Compound; Space group; Theory; Remark; Result
Ga₂AsPO₆; R3m; MACE-MPA-0+D3(BJ) (machine-learned potential); -; unit cell volume (hexagonal axes, Z = 3) 389.4 Å³
β-CsBiS₂; P2₁/c; r2SCAN+rVV10; -; "conventional cell volume (16 atoms) 552.2 Å³; volume per atom 34.51 Å³"
IrPdSi; F4̄3m; SCAN; -; "unit cell volume 174.0 Å³; number of formula units Z 4; volume per atom 14.50 Å³"
MnCoNi6; C2/m; MEAM (force field); -; "unit cell volume 178.4 Å³; number of atoms in the cell 16; volume per atom 11.15 Å³"
RbKAl₂H₈; Cmmm; LDA; -; "volume of the conventional unit cell 264.5 Å³; number of formula units Z 2"
MgMoIr₂; P4/mmm; r²SCAN; -; volume of the conventional unit cell (4 atoms) 59.51 Å³
Li₅Nd₄LuSe₂S₈; R3̄m; r²SCAN; -; "conventional cell volume (hexagonal axes) 1333 Å³; number of formula units Z 3"
Y₂Sc₃N₅; C2/m; LC-ωPBE; -; "cell volume V 251.5 Å³; number of atoms in the cell 20; volume per atom 12.57 Å³"
BaMg₄Si₃; P4/mmm; PBE; -; "conventional cell volume 184.1 Å³; number of formula units Z 1; volume per atom 23.02 Å³"
Mg₂CdZn₃O₆; P31m; r²SCAN; -; "volume of the unit cell 149.3 Å³; number of atoms in the cell 12"
V₆CrSn; Pm3̄; r²SCAN; -; cell volume V (8 atoms) 113.0 Å³
L10 FePt; -; r2SCANh; -; "volume of the unit cell 27.90 Å³; number of formula units Z 1"
TaWIr₆; P6̄m2; r²SCAN; -; conventional cell volume (Z = 1) 116.9 Å³
Eu₆PbSnO₂; P4/mmm; r²SCAN; -; unit cell volume (Z = 1) 252.6 Å³
PtMn₄; I4/m; PET-OMat-S (machine-learned potential); not the ground state; unit-cell volume (10 atoms) 128.1 Å³
CuMn₂O₅(OH); Pmn2₁; r²SCAN; -; "cell volume 170.4 Å³; number of formula units Z 2"